DFT results

Q: What does MEAM (force field) give for dhcp Co?
A: The cell volume is 44.22 Å³ and the number of atoms in the cell is 4.

Task: estimate the r²SCAN result for ZrVAs2 (P63mc) (remark: not the ground state).
Answer: cell volume 151.7 Å³ and number of atoms in the cell 8

Task: estimate the r²SCAN result for ScGeSbTe4 (Pnma).
Answer: cell volume (Z = 4) 919.5 Å³ and volume per atom 32.84 Å³

Task: estimate the GGA-PBEsol result for CaSnC2O6 (R-3).
Answer: cell volume (hexagonal axes, 30 atoms) 391.6 Å³

Q: What does PET-MAD-S 1.6 (machine-learned potential) give for V6Ga2C (I4/mmm)?
A: The cell volume (Z = 2) is 230.4 Å³ and the volume per atom is 12.80 Å³.

Q: What does PET-OMAD-S (machine-learned potential) give for half-Heusler LiZnAs (F-43m)?
A: The cell volume (12 atoms) is 203.2 Å³.

Q: What does PET-OMAD-S (machine-learned potential) give for rock-salt PbSe?
A: The cell volume is 227.5 Å³ and the number of atoms in the cell is 8.

Task: estimate the GGA-PBEsol result for TaAl (Pm-3m).
Answer: cell volume (2 atoms) 32.71 Å³

Q: What does HSE06+D3 give for H6SeSBr2 (R3m)?
A: The cell volume (hexagonal axes, 30 atoms) is 494.3 Å³.

Q: What does rSCAN give for TaNbMo2 (P4/mmm)?
A: The cell volume is 66.44 Å³, the number of formula units Z is 1 and the volume per atom is 16.61 Å³.

Task: estimate the r²SCAN result for YTaC2 (R-3m).
Answer: cell volume (hexagonal axes) 157.8 Å³ and number of atoms in the cell 12

Q: What does GGA-PBEsol give for Sr2Y2O5 (P4/mmm)?
A: The cell volume is 149.2 Å³, the number of formula units Z is 1 and the volume per atom is 16.58 Å³.